Q: What does optB88-vdW give for Ti₄MoWC₄ (Pm)?
A: The volume is 11.7 Å³/atom.

Q: What does r2SCAN+U+rVV10 give for FeH₂Br₅ (P2₁/m)?
A: The volume is 29.1 Å³/atom.

Task: estimate the PBEsol result for CaFeCoSi₂ (I4̄m2).
Answer: volume 14.7 Å³/atom

Task: estimate the r2SCAN result for NiAu₂ (I4/mmm).
Answer: volume 15.3 Å³/atom

Q: What does r2SCAN+rVV10 give for Ge(SO4)2 (C2/m)?
A: The volume is 12.3 Å³/atom.

Task: estimate the r2SCAN result for Mn4AsP3 (Pmm2).
Answer: volume 15.0 Å³/atom

Task: estimate the PBEsol result for Zr₄V₄Al₃Ga (Amm2).
Answer: volume 17.1 Å³/atom

Q: What does SCAN+rVV10 give for NbV5C3 (P31m)?
A: The volume is 11.2 Å³/atom.